DFT results

- tetragonal Ca₇Ni₄Ge₁₃ (P4/m): r2SCAN meta-GGA plasma frequency 2.49 eV, rms Fermi velocity 3.32 ×10⁵ m/s, resistivity times mean free path 27.9 ×10⁻¹⁶ Ω m², lowest plasma frequency 1.90 eV, highest plasma frequency 3.39 eV, resistivity times mean free path along best axis 15.3 ×10⁻¹⁶ Ω m²